{"compound": "monoclinic cesium sodium zinc telluride (CsNaZnTe2)", "space_group": "C2/c, no. 15", "method": "r2SCAN+rVV10", "net moment [μB/atom]": 0.00}
{"compound": "monoclinic potassium chromium tungsten fluoride (KCrWF7)", "space_group": "Cm, no. 8", "method": "r2SCAN+U", "net moment [μB/atom]": 0.00}
{"compound": "tetragonal lithium rhenium oxide (Li2ReO4)", "space_group": "I41md, no. 109", "method": "DFT (r2SCAN)", "net moment [μB/atom]": 0.14}
{"compound": "orthorhombic calcium rhenium oxide (CaReO3)", "space_group": "Cmcm, no. 63", "method": "DFT (r2SCAN)", "net moment [μB/atom]": 0.00}
{"compound": "hexagonal yttrium telluride (YTe)", "space_group": "P-6m2, no. 187", "method": "r2SCAN+rVV10", "net moment [μB/atom]": 0.42}
{"compound": "rhombohedral Rb4Au7Sn2 intermetallic", "space_group": "R-3m, no. 166", "method": "DFT (PBE)", "net moment [μB/atom]": 0.00}
{"compound": "tetragonal ytterbium rhodium phosphide (YbRh2P2)", "space_group": "I4/mmm, no. 139", "method": "DFT (r2SCAN)", "net moment [μB/atom]": 0.00}
{"compound": "rhombohedral B2 N1 Ti2", "space_group": "R-3m, no. 166", "method": "DFT (r2SCAN)", "net moment [μB/atom]": 0.00}
{"compound": "orthorhombic thorium silver silicide (Th2AgSi3)", "space_group": "Imm2, no. 44", "method": "DFT (r2SCAN)", "net moment [μB/atom]": 0.00}
{"compound": "tetragonal AgHg2In intermetallic", "space_group": "P4/mmm, no. 123", "method": "DFT (r2SCAN)", "net moment [μB/atom]": 0.00}
{"compound": "hexagonal beryllium molybdenum nitride (BeMoN2)", "space_group": "P63/mmc, no. 194", "method": "DFT (r2SCAN)", "net moment [μB/atom]": 0.00}
{"compound": "Tl2RaF4", "space_group": "I4/mmm", "method": "DFT (PBE)", "net moment [μB/atom]": 0.00}
{"compound": "tetragonal zirconium chloride (ZrCl4)", "space_group": "I41/amd, no. 141", "method": "r2SCAN+D4", "net moment [μB/atom]": 0.00}
{"compound": "cubic strontium titanium fluoride (SrTiF6)", "space_group": "Fm-3m, no. 225", "method": "PBE0", "net moment [μB/atom]": 0.00}
{"compound": "Ga2B4P5O20(PO4)", "space_group": "P-4", "method": "DFT (r2SCAN)", "net moment [μB/atom]": 0.00}
{"compound": "trigonal Zr2CHF", "space_group": "P3m1, no. 156", "method": "r2SCAN+rVV10", "net moment [μB/atom]": 0.00}
{"compound": "tetragonal ZnAl intermetallic", "space_group": "P4/mmm, no. 123", "method": "DFT (r2SCAN)", "net moment [μB/atom]": 0.00}
{"compound": "tetragonal potassium rhodium phosphide (KRh2P2)", "space_group": "I4/mmm, no. 139", "method": "DFT (PBE)", "net moment [μB/atom]": 0.00}
{"compound": "orthorhombic platinum tin silicide (Pt2SnSi)", "space_group": "P212121, no. 19", "method": "DFT (r2SCAN)", "net moment [μB/atom]": 0.00}
{"compound": "monoclinic Cs3 Ni1 O6", "space_group": "C2, no. 5", "method": "r2SCAN+U", "net moment [μB/atom]": 0.00}
{"compound": "Na2PtF4", "space_group": "P4/mmm", "method": "hybrid DFT (HSE06)", "net moment [μB/atom]": 0.00}
{"compound": "cubic F1 O1 V1", "space_group": "P213, no. 198", "method": "DFT (PBE)", "net moment [μB/atom]": 0.67}
{"compound": "monoclinic lutetium copper scandium sulfide (LuCu2ScS4)", "space_group": "Pc, no. 7", "method": "DFT (r2SCAN)", "net moment [μB/atom]": 0.00}
{"compound": "monoclinic niobium selenide (Nb2Se)", "space_group": "C2/m, no. 12", "method": "DFT (r2SCAN)", "net moment [μB/atom]": 0.00}
{"compound": "RbAuHfTe3", "space_group": "P-1", "method": "r2SCAN+rVV10", "net moment [μB/atom]": 0.00}
{"compound": "Mn3FeN", "space_group": "Pm-3m", "method": "DFT (r2SCAN)", "net moment [μB/atom]": 0.00}
{"compound": "orthorhombic molybdenum oxide (MoO3)", "space_group": "Pmc21, no. 26", "method": "DFT (r2SCAN)", "net moment [μB/atom]": 0.00}
{"compound": "orthorhombic N1 Nb1 O1", "space_group": "Pca21, no. 29", "method": "DFT (r2SCAN)", "net moment [μB/atom]": 0.00}
{"compound": "rhombohedral lead magnesium fluoride (PbMgF6)", "space_group": "R-3, no. 148", "method": "DFT (r2SCAN)", "net moment [μB/atom]": 0.00}
{"compound": "trigonal calcium beryllium arsenide (CaBe2As2)", "space_group": "P-3m1, no. 164", "method": "DFT (PBE)", "net moment [μB/atom]": 0.00}
{"compound": "gamma-CuI", "space_group": "F-43m", "method": "hybrid DFT (HSE06)", "net moment [μB/atom]": 0.00}
{"compound": "orthorhombic Ge1 Na1 O5 P1", "space_group": "Pna21, no. 33", "method": "DFT (r2SCAN)", "net moment [μB/atom]": 0.00}